DFT results

Y2ZrS5 (Cmcm) by r2SCAN+rVV10 shifted to the HSE06 gap -> zero-frequency electronic refractive index 2.42, optical dielectric constant 5.85, 589 nm refractive index 2.62, birefringence in the long-wavelength limit 0.115, birefringence at a wavelength of 589 nm 0.158, direct absorption edge (α = 1 μm⁻¹) 2.76 eV
RbBiZnF6 (P-31c) by r2SCAN shifted to the HSE06 gap -> zero-frequency electronic refractive index 1.52, optical dielectric constant 2.31, 589 nm refractive index 1.54, birefringence in the long-wavelength limit 0.040, birefringence at a wavelength of 589 nm 0.042, Abbe no. 44
rhombohedral PbCd(BO<sub>3</sub>)<sub>2</sub> (R-3, #148) by r2SCAN shifted to the HSE06 gap -> zero-frequency electronic refractive index 1.96, optical dielectric constant 3.83, 589 nm refractive index 2.02, birefringence in the long-wavelength limit 0.138, birefringence at a wavelength of 589 nm 0.165, Abbe no. 20
triclinic RaFe<sub>2</sub>(P<sub>2</sub>O<sub>7</sub>)<sub>2</sub> (P-1, #2) by r2SCAN+U shifted to the HSE06 gap -> zero-frequency electronic refractive index 1.69, optical dielectric constant 2.86, 589 nm refractive index 1.72, birefringence in the long-wavelength limit 0.037, birefringence at a wavelength of 589 nm 0.043, Abbe no. 29
LiBaFeF6 (P312) by r2SCAN+U shifted to the HSE06 gap -> zero-frequency electronic refractive index 1.48, optical dielectric constant 2.19, 589 nm refractive index 1.49, birefringence in the long-wavelength limit 0.009, birefringence at a wavelength of 589 nm 0.009, Abbe no. 61
orthorhombic PaNbO<sub>5</sub> (P222<sub>1</sub>, #17) by r2SCAN shifted to the HSE06 gap -> zero-frequency electronic refractive index 2.13, optical dielectric constant 4.54, 589 nm refractive index 2.19, birefringence in the long-wavelength limit 0.106, birefringence at a wavelength of 589 nm 0.105, Abbe no. 26
monoclinic CaTa<sub>2</sub>O<sub>3</sub>(PO<sub>4</sub>)<sub>2</sub> (C2/c, #15) by r2SCAN shifted to the HSE06 gap -> zero-frequency electronic refractive index 1.83, optical dielectric constant 3.35, 589 nm refractive index 1.86, birefringence in the long-wavelength limit 0.021, birefringence at a wavelength of 589 nm 0.026, Abbe no. 34
triclinic C<sub>18</sub>H<sub>28</sub>Br<sub>2</sub> (P-1, #2) by r2SCAN+rVV10 shifted to the HSE06 gap -> zero-frequency electronic refractive index 1.71, optical dielectric constant 2.93, 589 nm refractive index 1.74, birefringence in the long-wavelength limit 0.229, birefringence at a wavelength of 589 nm 0.257, Abbe no. 33